compound & space group & method & hole mass (harmonic mean over directions) [m_e] \\
\hline
otavite (CdCO3) & R-3c & r²SCAN & 1.632 \\